We ran r2SCAN on Y₃GaSe₂ (Immm, #71) (P = 6 GPa) and found that its longest Se bond length in the first coordination shell is 2.861 Å and its relative change in volume ΔV/V_0 is -6.876 %.
When Ge3Se4 (C2/m) (-1.6% biaxial strain in the (010) plane) is calculated with r2SCAN, the longest Se bond length in the first coordination shell is 2.839 Å and the strain along the (010) plane normal is 1.257 %.